Simulation summary

r²SCAN + SOC predicts that holes in Zn3O(SO4)2 (Cmcm) has a thermopower at room temperature for a doping level of 1e+18 cm⁻³ of 611 μV/K, a thermopower at room temperature for a doping level of 1e+19 cm⁻³ of 413 μV/K, a thermopower at room temperature for a doping level of 1e+20 cm⁻³ of 223 μV/K and a thermopower at room temperature for a doping level of 1e+21 cm⁻³ of 68 μV/K.

r²SCAN + SOC gives electrons in La2Bi2Ti3O12 (I4/mmm) a thermopower at room temperature for a doping level of 1e+18 cm⁻³ of -463 μV/K, a thermopower at room temperature for a doping level of 1e+19 cm⁻³ of -265 μV/K, a thermopower at room temperature for a doping level of 1e+20 cm⁻³ of -96 μV/K and a thermopower at room temperature for a doping level of 1e+21 cm⁻³ of -44 μV/K.

r²SCAN + SOC predicts that electrons as charge carriers in KNbF6 (P4_2/mcm) (remark: The electrons are so heavy that they may hop rather than move in bands, which the calculation assumes) has a thermopower at room temperature for a doping level of 1e+18 cm⁻³ of -852 μV/K, a thermopower at room temperature for a doping level of 1e+19 cm⁻³ of -653 μV/K, a thermopower at room temperature for a doping level of 1e+20 cm⁻³ of -455 μV/K and a thermopower at room temperature for a doping level of 1e+21 cm⁻³ of -254 μV/K.

HSE06 + SOC predicts that electrons as charge carriers in tetragonal PdS has a thermopower at room temperature for a doping level of 1e+18 cm⁻³ of -399 μV/K, a thermopower at room temperature for a doping level of 1e+19 cm⁻³ of -209 μV/K and a thermopower at room temperature for a doping level of 1e+20 cm⁻³ of -65 μV/K.

r²SCAN + SOC gives electrons as charge carriers in ordered Ba0.5Sr0.5CO3 (C2/c) a thermopower at room temperature for a doping level of 1e+18 cm⁻³ of -575 μV/K, a thermopower at room temperature for a doping level of 1e+19 cm⁻³ of -378 μV/K, a thermopower at room temperature for a doping level of 1e+20 cm⁻³ of -194 μV/K and a thermopower at room temperature for a doping level of 1e+21 cm⁻³ of -55 μV/K.

HSE06 + SOC gives electrons as charge carriers in AgMgGaSe3 (Cm) a thermopower at room temperature for a doping level of 1e+18 cm⁻³ of -264 μV/K, a thermopower at room temperature for a doping level of 1e+19 cm⁻³ of -101 μV/K and a thermopower at room temperature for a doping level of 1e+20 cm⁻³ of -28 μV/K.

HSE06 + SOC gives electrons in LaIrO3 (Pnma) a thermopower at room temperature for a doping level of 1e+18 cm⁻³ of -616 μV/K, a thermopower at room temperature for a doping level of 1e+19 cm⁻³ of -419 μV/K, a thermopower at room temperature for a doping level of 1e+20 cm⁻³ of -233 μV/K and a thermopower at room temperature for a doping level of 1e+21 cm⁻³ of -100 μV/K.

HSE06 + SOC predicts that electrons as charge carriers in InS (Pnnm) has a thermopower at room temperature for a doping level of 1e+18 cm⁻³ of -435 μV/K, a thermopower at room temperature for a doping level of 1e+19 cm⁻³ of -242 μV/K and a thermopower at room temperature for a doping level of 1e+20 cm⁻³ of -88 μV/K.